* In4BiNi in P4/mmm: DFT-PBEsol density of states within about 0.2 eV of the Fermi level 0.419 states/eV per atom, shear modulus (Hill average) 14.15 GPa, Young's modulus (Hill average) 39.32 GPa, elastic constant C11 90.22 GPa, elastic constant C12 37.46 GPa, elastic constant C13 43.27 GPa
* PdK2F5 in P4/mmm: DFT (r2SCAN) energy above hull 27 meV/atom, cohesive energy 3.61 eV/atom, density 3.29 g/cm³
* GaMgAgTe3 in Cm, at 300 K: r²SCAN+rVV10 lattice thermal conductivity 2.0 W/(m K), isotopically pure lattice thermal conductivity 2.0 W/(m K), lattice thermal conductivity in 100 nm grains 1.2 W/(m K), lattice thermal diffusivity 1.6 mm²/s, isochoric heat capacity 1.27 MJ/(m³ K), heat capacity weighted anharmonic linewidth percent of frequency 2.6
* AgAuLaGe2 in I-4m2: MACE-MPA-0 (machine-learned potential) lowest optical phonon at the zone centre (negative if imaginary) 31.40 cm⁻¹
* Pd2RhCa5 in Pbam: DFT (r2SCAN) electrons per atom (filled shells, Rh 4d) 9.2, band centre from the Fermi level (filled shells, Rh 4d) -1.73 eV, electrons per atom (filled shells, Pd 4d) 9.7, band centre from the Fermi level (filled shells, Pd 4d) -2.67 eV
* ZrRbS2F in P2_1/m, at 300 K: r²SCAN+rVV10 cubic forces at classical thermal displacements percent of harmonic 21, four phonon percent of heat carrying phonons scattering 15, tunnelling percent of conductivity 11
* C4H7ClN2Na2O4S in Imma: r²SCAN+rVV10 and r²SCAN strongest infrared line 3294 cm-1, strongest infrared line's intensity 2751 km/mol, total infrared intensity 16817 km/mol, highest polar longitudinal frequency 3588 cm-1
* NiTi2B3 in R-3m: DFT (r2SCAN) density 5.31 g/cm³, energy above competing phases 157 meV/atom, cohesive energy 6.22 eV/atom, states at Fermi level 0.49 per eV per atom
* beta-SiC: DFT (r2SCAN) bulk modulus 227 GPa [measured: bulk modulus 218 GPa (3C, XRD)]
* AlNi2Nb in P4/mmm: MS-B86bl density of states within about 0.2 eV of the Fermi level 0.695 states/eV per atom, mean Fermi velocity 4.231 10⁵ m/s
* N2H7VO5P in P2_1: r²SCAN+U+rVV10 Curie temperature 0.86 K, mean field temperature 2.0 K, Curie Weiss temperature 2.0 K, magnon bandwidth 1.6 meV, spin wave stiffness 1.7 meV Å², exchange stiffness 0.00 pJ/m
* CaMg7Ag5 in Imm2: DFT (r2SCAN) plasma frequency 5.16 eV, rms Fermi velocity 7.27 ×10⁵ m/s, resistivity times mean free path 14.7 ×10⁻¹⁶ Ω m², lowest plasma frequency 4.77 eV, highest plasma frequency 5.48 eV, resistivity times mean free path along best axis 13.2 ×10⁻¹⁶ Ω m²
* EuGeN2 in I-42d: DFT (r2SCAN) volume 14 Å³ per atom
* YBr3 in Pmmn: hybrid DFT (HSE06) density 3.477 g/cm³, mean distance to the nearest neighbour 2.812 Å, lattice constant a 3.745 Å, lattice constant b 7.916 Å, lattice constant c 10.59 Å, mean distance from the Br site to its 10 nearest neighbours 3.786 Å [measured: YBr3 (FeCl3 type, R-3): density 3.95 g/cm³]
* Sn2IrLa2 in C2/m: DFT (r2SCAN) permittivity at 633 nm (ε1) 5.9, permittivity at 633 nm (ε2) 19
* Bi4ThAc2La in P2/m: r²SCAN+rVV10 interband ε2 (0.5 eV) 1.1, interband ε2 (0.75 eV) 0.29, interband ε2 (1 eV) 0.32, interband ε2 (1.25 eV) 2.8, interband ε2 (1.5 eV) 7.2, interband ε2 (2 eV) 10